When NiPt (space group R-3m) is calculated with DFT (PBE), the cell volume (hexagonal axes) is 81.36 Å³ and the number of formula units Z is 3.